compound; space group; system; functional; remark; result
Li4Pt3Si; R32; free holes; r2SCAN + SOC; The undoped crystal's own electrons and holes change the coefficient by 10 μV/K or more up to 10²¹ per cm³ at 300 K, up to 10²¹ at 600 K and up to 10²¹ at 900 K, and the second set's often at heavier doping and lower temperature too. Those values hang on the overlap, and on giving electrons and holes the same relaxation time. HSE06 gives these bands no gap; "S at carrier concentration 1e+18 cm⁻³ and T = 600 K 2 μV K⁻¹; S at carrier concentration 1e+19 cm⁻³ and T = 600 K 2 μV K⁻¹; S at carrier concentration 1e+20 cm⁻³ and T = 600 K 2 μV K⁻¹; S at carrier concentration 1e+21 cm⁻³ and T = 600 K 4 μV K⁻¹"
Ru3Pt; I4/mmm; on the lattice of Co3Pt; PBEsol; -; density of states N(E) averaged over approximately E_F ± 0.2 eV 0.776 states/eV per atom
C16H28Mg3N2O24; P-1; -; r2SCAN+rVV10; -; "band gap pressure coefficient -18.4 meV/GPa; calculated slope of E_g versus the natural logarithm of volume 0.54 eV; calculated volume deformation potential of the minimum direct band gap 0.54 eV; modulus of hydrostatic compression 29.2 GPa"
V6NiP; P3; -; HISS; -; density of states N(E) averaged over approximately E_F ± 0.4 eV 0.636 states/eV per atom
Ta5Nb2Ni6; -; (10-11) film, about 8 Å thick (on the ordered crystal's own axes), with Ti for the outermost Nb; PBEsol; -; workfunction 4.3 eV
Ac2HfN2S2; I4/mmm; -; PBEsol; -; average volume per atom 20 Å³/atom
Ca2BeP2; Cmc21; -; r2SCAN shifted to the HSE06 gap; -; "refractive index n along [100] at λ = 589 nm 3.47; refractive index at 589 nm for light polarized along b 3.24; n (E ∥ c, λ = 589 nm) 3.42"
La5Sb4S; I4/m; -; r2SCAN+rVV10; -; "L* 66; a* value -1; colour coordinate b* -2; chroma in the CIE L*a*b* colour space 2"
TiCuAl2; P4/mmm; -; mBEEF; -; "density of states N(E) averaged over approximately E_F ± 0.2 eV 0.477 states/eV per atom; mean Fermi velocity ⟨v_F⟩ 4.527 10⁵ m/s"
ZrTi2Nb; P4/mmm; -; r2SCAN; -; "average Bader charge of Zr 0.22 e; average Bader charge of Ti 0.41 e; average Bader charge of Nb -1.03 e"
Ba6ZrO8; Fm-3m; -; r2SCAN; -; "dω/dP of the highest-frequency phonon 4.5 cm-1/GPa; mode Grüneisen parameter γ(ω_max) 0.66; lowest mode gamma of vibrations at 50 cm-1 or higher -0.9; volumetric elastic modulus 80 GPa"
CaZnSn; P63/mmc; holes; r2SCAN + SOC; The undoped crystal's own electrons and holes change the coefficient by 10 μV/K or more up to 10²⁰ per cm³ at 300 K, up to 10²⁰ at 600 K and up to 10²⁰ at 900 K, and the second set's often at heavier doping and lower temperature too. Those values, of which some even have their sign reversed, hang on the overlap, and on giving electrons and holes the same relaxation time. r2SCAN can close a real gap. HSE06 gives these bands no gap; "S at carrier concentration 1e+18 cm⁻³ and T = 600 K -52 μV K⁻¹; S at carrier concentration 1e+19 cm⁻³ and T = 600 K -51 μV K⁻¹; S at carrier concentration 1e+20 cm⁻³ and T = 600 K -39 μV K⁻¹; S at carrier concentration 1e+21 cm⁻³ and T = 600 K 47 μV K⁻¹"
palladium ditelluride (PdTe2); C2/m; -; r2SCAN+rVV10; -; Pd–Te nearest-neighbor distance 2.69 Å
Sillén-type BaBiO2Br; Cmcm; -; r2SCAN; -; "average Bader charge of Ba 1.59 e; average Bader charge of Bi 1.79 e; average Bader charge of O -1.29 e; average Bader charge of Br -0.80 e"
Ca4N4Se; Pnma; -; r2SCAN; -; "electric field gradient (EFG) V_zz at selenium nuclei -7.93 ×10²¹ V/m²; selenium electric field gradient (EFG) asymmetry parameter 0.67"
Cu2GaS3; Imm2; -; r2SCAN; -; "elastic stiffness constant C11 136 GPa; elastic stiffness constant C12 46.2 GPa; elastic stiffness constant C13 75.9 GPa; elastic stiffness constant C22 139 GPa; elastic stiffness constant C23 70.8 GPa; elastic stiffness constant C33 112 GPa"
ZnVO(AsO4); Pnma; -; r2SCAN; -; E_f -1.9 eV/atom
NZP-type CdZr4(PO4)6; -; -; r2SCAN; -; "rms thermal displacement of O atoms parallel to c at 298 K 0.114 Å; rms displacement of O perpendicular to c at 298 K 0.113 Å"
half-Heusler HfIrAs; -; -; SCAN; -; average volume per atom 18 Å³/atom
C17H14O3S2; P-1; -; r2SCAN+rVV10; -; "C–H nearest-neighbor distance 1.08 Å; C–O nearest-neighbor distance 1.21 Å; minimum C–C interatomic distance 1.36 Å; C–S nearest-neighbor distance 1.75 Å"
Ba2OBrF; P3m1; -; HSE06; -; "calculated direct gap E_g^dir 4.82 eV; calculated fundamental gap including spin–orbit effects 4.56 eV"
ordered In0.4Al0.6As0.4Sb0.6; R3m; -4.5% biaxial strain in the (0001) plane; r2SCAN; -; lowest Γ-point phonon frequency excluding acoustic modes (imaginary reported as negative) 33.84 1/cm
Dy0.75Gd0.25VO3; Pnma; random solid solution; HSE06; 4f levels left out; calculated E_g 2.4 eV
K2LiUSe4; P2/m; -; r2SCAN+rVV10; -; "effective hole mass along a direction 3° from the a axis 2.4 m₀; hole effective mass at 3° from the normal to the ab plane 4.5 m₀; b-axis hole mass m_h,b 5.1 m₀"